## SrCaTi2O6 (Pmc21)
HSE06 results
calculated band gap: 3.92 eV

## NaCdI3 (R-3), +2% biaxial strain in the (0001) plane
LDA results
calculated band gap: 1.97 eV

## K2LiCu3F12 (C2)
HSE06 results
calculated band gap: 3.02 eV

## Sc2TeO6 (P42/mnm)
r²SCAN results
calculated band gap: 3.09 eV

## CaSnP4O12 (C2/c)
HSE06 results
calculated band gap: 5.43 eV

## Au2Ge2BiSb (Pm), -0.5% uniaxial strain along [001]
HSEsol results
remark: doubtful: it relaxed to a cell whose proportions differ from the given one's by over 8%
calculated band gap: 0.00 eV

## Rb3B6O10Cl (R3m)
HSE06 results
calculated band gap: 6.86 eV

## LiCrSnCl6 (P-31c)
HSE06 results
calculated band gap: 2.35 eV

## ZrPtPd2 (P4/mmm)
mBEEF results
calculated band gap: 0.00 eV

## Ga(NH3)3F3 (P21/c)
HSE06 results
calculated band gap: 7.02 eV

## zinc-blende MgSe (F-43m), +2.4% biaxial strain in the (001) plane, other dimensions held
WC results
calculated band gap: 2.38 eV
experimental value: unstrained MgSe (zincblende, F-43m): band gap = 4.0 eV

## SiSeS (Ima2)
HSE06 results
calculated band gap: 3.21 eV

## AgNiNpO6 (P-31c)
HSE06 results
calculated band gap: 0.19 eV

## La2NiSb2 (P63/mmc)
PBEsol results
calculated band gap: 0.00 eV

## RaPrCuS3 (Cmcm)
HSE06 results
remark: 4f levels left out
calculated band gap: 2.12 eV

## Cs2Au2SnS4 (Fddd), start: HSE06
GW (G0W0 from HSE06) results
calculated band gap: 3.79 eV